Calculated properties

Task: estimate the r2SCAN meta-GGA result for MoZnAl2 (I-4m2).
Answer: unit cell volume (Z = 2) 115.8 Å³

Task: estimate the HSE06 hybrid DFT result for In2Al3N2Sb3 (R3m).
Answer: cell volume (hexagonal axes, Z = 3) 689.4 Å³